Simulation summary

With r2SCAN with HSE06 band edges, we obtain for Zr-site Tb in orthorhombic ZWP (defect formation energy minimized over growth conditions) (remark: further charges may be stable) a formation energy in the 0 charge state with the Fermi level at the valence band maximum of 2.39 eV and a formation energy in the -1 charge state with the Fermi level at the valence band maximum of 4.02 eV. With GGA-PBEsol, we obtain for La2TiIr4Ge3 [C222] a near-Fermi-level density of states (DOS, window half-width ≈ 0.4 eV) of 0.660 states/eV per atom. With PET-OMat-S (machine-learned potential), we obtain for TaRuCoAl [Pmmm] an average volume per atom of 14.1 Å³/atom. Calculations on Ca2InNbO6 [P21/c] with r2SCANh yield a high-frequency dielectric constant of 4.17. Calculations on the (100) surface of ordered Cd0.2Zn0.8O [I-4m2] (CdZn4O5-terminated, with CdZn4O5 beneath, from the bulk band edges) with HSE yield a surface ionization potential of 6.73 eV. Calculations on AgAu5Sn [C2/c] with r²SCAN yield a ΔE_f of 0.00 eV atom⁻¹. With HSE, we obtain for the (010) surface of AgCuPO4 [Pbca] (AgCuO2-terminated, with O beneath, from the bulk band edges) a surface ionization potential of 7.78 eV. With r²SCAN, we obtain for Ti3AuGa2 [P4/mmm] a ΔE_f of -0.50 eV atom⁻¹. With r²SCAN, we obtain for Ca4AlSn3 [Pmm2] (remark: metallic, and in good metals electrons carry most of the heat) a Pugh ratio (K/G) of 1.48, a longitudinal sound velocity v_L of 4.57 km s⁻¹, a shear wave velocity of 2.73 km s⁻¹, a mean acoustic wave velocity of 3.02 km s⁻¹, a Debye temperature θ_D of 289 K and a κ_L,min of 0.58 W m-1 K-1. With r2SCAN+rVV10 shifted to the HSE06 gap, we obtain for C3H7N5O6 [P-1] a refractive index n (λ → ∞) of 1.67, a high-frequency dielectric constant of 2.80, a refractive index at 589 nm of 1.70, a birefringence Δn at long wavelengths of 0.403, a birefringence Δn at 589 nm of 0.441 and a ν_d of 30. With r2SCAN+rVV10, we obtain for FrPdTe [C2/m] a Pd-4d N(E_F) per eV per Pd atom of 0.34, a Te-5s N(E_F) per eV per Te atom of 0.013 and a Te-5p N(E_F) per eV per Te atom of 0.46. With r²SCAN, we obtain for Ba3PuZr2O9 [P-3m1] a magnitude of the Pu spin magnetic moment with spin-orbit coupling of 3.35 μ_B. With r2SCAN+rVV10, we obtain for C2H2F5N3S [P21/c] an electric field gradient V_zz at S of -9.44 ×10²¹ V/m², a η of the EFG at S of 0.01, a magnitude of e²qQ/h at the S site of 15.8 MHz and a highest S NQR frequency of 7.92 MHz. With HSE06 with spin–orbit coupling, we obtain for CB electrons in CaMgNiH4 [P213] a Seebeck coefficient at 900 K and a carrier concentration of 1e+18 cm⁻³ of -818 uV/K, a Seebeck coefficient at 900 K and a carrier concentration of 1e+19 cm⁻³ of -620 uV/K, a Seebeck coefficient at 900 K and a carrier concentration of 1e+20 cm⁻³ of -422 uV/K and a Seebeck coefficient at 900 K and a carrier concentration of 1e+21 cm⁻³ of -226 uV/K. Calculations on a Gd3NbO7(010)/Cu2ZnSnS4(001) heterostructure with r2SCAN+rVV10 with HSE06 band edges (remark: 4f levels left out) yield a valence band discontinuity ΔE_v (positive if higher in the film) of -3.15 eV and a conduction band discontinuity ΔE_c (positive if higher in the film) of -0.216 eV. Calculations on P6/mmm SrAg5(10-10) on P21212 As2SO6(001) with r2SCAN+rVV10 with HSE06 band edges (remark: this method failed a lab check: a barrier's change between two metals on one substrate) yield a Schottky barrier height for electrons of 1.97 eV and a Schottky barrier height for holes of 3.75 eV.